When rock-salt germanium(II) sulfide (No. 225) is calculated with DFT (PBE), the unit cell volume is 162.2 Å³ and the number of atoms in the cell is 8.

When Ag (metallic silver) is calculated with AM05, the cell volume V is 67.33 Å³ and the number of atoms in the cell is 4.

We ran r2SCAN+rVV10 on NbSn2Bi (No. 12) and found that its unit cell volume is 801.0 Å³ and its number of formula units Z is 8.

We ran DFT (PBE) on HgCdTe2 (Ima2) and found that its unit cell volume (32 atoms) is 1162 Å³.